{"compound": "In2GaP3", "space_group": "I-4m2", "method": "PBEsol", "wavenumber of the lowest-lying optical phonon at the Brillouin zone centre (negative if imaginary) [cm⁻¹]": 61.95, "average lattice thermal conductivity at room temperature [W/(m·K)]": 38.53, "lattice thermal conductivity perpendicular to the c axis at room temperature [W/(m·K)]": 42.14, "average lattice thermal conductivity of the isotopically pure crystal at room temperature [W/(m·K)]": 39.44}
{"compound": "hexagonal tungsten carbide", "system": "+3% biaxial strain in the (11-20) plane", "method": "r2SCAN", "wavenumber of the lowest-lying optical phonon at the Brillouin zone centre (negative if imaginary) [cm⁻¹]": 475.3}
{"compound": "Mg-La-Ag compound Mg2LaAg", "space_group": "F-43m", "method": "LDA", "wavenumber of the lowest-lying optical phonon at the Brillouin zone centre (negative if imaginary) [cm⁻¹]": 94.74}
{"compound": "SrTiNb2O8 (strontium titanium niobium oxide)", "space_group": "C2/m", "method": "SevenNet-0 (machine-learned potential)", "wavenumber of the lowest-lying optical phonon at the Brillouin zone centre (negative if imaginary) [cm⁻¹]": 64.69}